| Compound | Space group | System | Method | Result | expt. |
|---|---|---|---|---|---|
| Zr3NbN4 | No. 221 | - | DFT-PBEsol | density 7.657 g/cm³; mean distance to the nearest neighbour 2.254 Å; lattice constant a 4.509 Å; mean distance from the Zr site to its 6 nearest neighbours 2.254 Å | - |
| Au2PbP2 | No. 63 | - | r²SCAN+rVV10 | density 10.57 g/cm³; cohesive energy 3.72 eV/atom; states at Fermi level 0.336 per eV per atom | - |
| KSnF3 | Pmmn | - | r²SCAN+rVV10 | density 3.78 g/cm³; energy above competing phases 8 meV/atom; cohesive energy 4.15 eV/atom | - |
| RbBF4 | No. 121 | - | r²SCAN+rVV10 | density 2.81 g/cm³; energy above competing phases 37 meV/atom; cohesive energy 5.03 eV/atom | - |
| K2Mg(CO3)2 | R-3m | - | DFT-r2SCAN | density 2.81 g/cm³; energy above competing phases -12 meV/atom; cohesive energy 5.30 eV/atom | density 2.671 g/cm³ (single crystal) |
| WMoAgAl5 | P4/mmm | - | DFT-PBEsol | density 7.150 g/cm³; mean distance to the nearest neighbour 2.717 Å; lattice constant a 3.842 Å; lattice constant c 8.223 Å; mean distance from the Ag site to its 12 nearest neighbours 2.755 Å | - |
| rock-salt TbSe | Fm-3m | - | DFT-r2SCAN | density 8.24 g/cm³; states at Fermi level 0.47 per eV per atom | - |
| η-Ti3N2 | - | - | DFT-r2SCAN | density 5.11 g/cm³; cohesive energy 6.39 eV/atom; states at Fermi level 0.35 per eV per atom | - |
| Na3Pb5 | No. 122 | no spin | DFT-r2SCAN | density 7.94 g/cm³; cohesive energy 2.35 eV/atom; states at Fermi level 0.408 per eV per atom | - |
| Tl4Au5Te4 | C2/m | - | r²SCAN+rVV10 | density 10.17 g/cm³; cohesive energy 3.14 eV/atom; states at Fermi level 0.197 per eV per atom | - |
| Tl2MoO4 | No. 5 | - | DFT-r2SCAN | density 6.91 g/cm³; cohesive energy 4.70 eV/atom | - |
| TlPdF3 | Pm-3m | - | DFT-r2SCAN | density 7.68 g/cm³; energy above competing phases -53 meV/atom; cohesive energy 3.44 eV/atom | density 7.67 g/cm³ (perovskite, X-ray) |
| Ca2Co4GaP3 | No. 38 | - | DFT-r2SCAN | density 5.41 g/cm³; cohesive energy 4.34 eV/atom; states at Fermi level 0.45 per eV per atom | - |
| CaGaSn | Pnma | - | DFT-r2SCAN | density 5.07 g/cm³; energy above competing phases 84 meV/atom; cohesive energy 3.24 eV/atom; states at Fermi level 0.38 per eV per atom | - |
| Pd3Hg | No. 139 | - | r²SCAN+rVV10 | density 13.61 g/cm³; cohesive energy 3.71 eV/atom; states at Fermi level 0.56 per eV per atom | - |
| EuCuSn | No. 194 | - | r²SCAN+rVV10 | density 7.67 g/cm³; energy above competing phases 53 meV/atom; cohesive energy 3.84 eV/atom; states at Fermi level 1.19 per eV per atom | - |